Compound  Space group  Case  experimental value  Theory  Result
goslarite (ZnSO$_{4}$·7H$_{2}$O)  -  -  -  optB88-vdW  elastic constant C33 37.1 GPa; elastic constant C44 12.2 GPa; elastic constant C66 19.3 GPa
ScHfAg$_{4}$  P4/mmm, no. 123  -  -  DFT-PBEsol  elastic constant C33 206.9 GPa; elastic constant C44 63.03 GPa; Drude plasma energy (mean over directions) 3.257 eV; Drude plasma energy (in the basal plane) 3.761 eV; resistivity times mean free path, ρλ (mean over directions) 19.68 10⁻¹⁶ Ω m²; resistivity times mean free path, ρλ (in the basal plane) 14.33 10⁻¹⁶ Ω m²
ScHfSnN  P-6m2, no. 187  -  -  DFT-PBEsol  elastic constant C33 250.6 GPa; elastic constant C44 92.01 GPa; Poisson's ratio (Hill average) 0.238; longitudinal speed of sound in a polycrystal 5.322 km/s; transverse speed of sound in a polycrystal 3.119 km/s; elastic Debye temperature 405.9 K
LaBaO$_{2}$Br  I4mm, no. 107  fixed LaPbO$_{2}$Br cell  -  DFT-PBEsol  elastic constant C33 62.01 GPa; elastic constant C44 13.57 GPa; Poisson's ratio (Hill average) 0.309; longitudinal speed of sound in a polycrystal 3.780 km/s; transverse speed of sound in a polycrystal 1.986 km/s; elastic Debye temperature 238.7 K
Sn$_{2}$PtSe$_{6}$  P-3m1, no. 164  -  -  r2SCAN+rVV10  elastic constant C33 26.27 GPa; elastic constant C44 10.48 GPa; Poisson's ratio (Hill average) 0.254
ZrTi$_{5}$N$_{6}$  P-3m1, no. 164  -  -  DFT-PBEsol  elastic constant C33 510.0 GPa; elastic constant C44 222.8 GPa; Poisson's ratio (Hill average) 0.228; longitudinal speed of sound in a polycrystal 9.645 km/s; transverse speed of sound in a polycrystal 5.724 km/s; elastic Debye temperature 884.9 K
Mg3PtAl3Ge2  P-62m  -  -  DFT-PBEsol  elastic constant C33 146.9 GPa; elastic constant C44 45.10 GPa; Poisson's ratio (Hill average) 0.268; longitudinal speed of sound in a polycrystal 5.330 km/s; transverse speed of sound in a polycrystal 3.002 km/s; elastic Debye temperature 383.3 K
caesium manganese bromide  P6$_{3}$/mmc, no. 194  -  C33 39.3 GPa (single crystal, 298 K, ultrasonic phase comparison), C44 2.9 GPa (single crystal, 298 K, ultrasonic phase comparison)  PBE+U  elastic constant C33 33.1 GPa; elastic constant C44 0.8 GPa; elastic constant C66 6.1 GPa
Cu4SnSb  P4mm  -  -  hybrid DFT (HSE06)  elastic constant C33 169.5 GPa; elastic constant C44 28.10 GPa; Poisson's ratio (Hill average) 0.329; longitudinal speed of sound in a polycrystal 4.046 km/s; transverse speed of sound in a polycrystal 2.040 km/s; elastic Debye temperature 268.9 K
InGaAsBi  P-4m2  -  -  hybrid DFT (HSE06)  elastic constant C33 76.28 GPa; elastic constant C44 32.66 GPa; Poisson's ratio (Hill average) 0.270; longitudinal speed of sound in a polycrystal 3.620 km/s; transverse speed of sound in a polycrystal 2.032 km/s; elastic Debye temperature 216.4 K
HfZrSe$_{2}$Te$_{2}$  P3m1, no. 156  -  -  optB88-vdW  elastic constant C33 35.50 GPa; elastic constant C44 8.94 GPa; Poisson's ratio (Hill average) 0.248
Mg$_{2}$Hg$_{2}$SSe$_{3}$  P3m1, no. 156  fixed Mg$_{2}$Cd$_{2}$SSe$_{3}$ cell  -  hybrid DFT (HSE06)  elastic constant C33 85.54 GPa; elastic constant C44 14.57 GPa; Poisson's ratio (Hill average) 0.361; longitudinal speed of sound in a polycrystal 3.700 km/s; transverse speed of sound in a polycrystal 1.728 km/s; elastic Debye temperature 193.7 K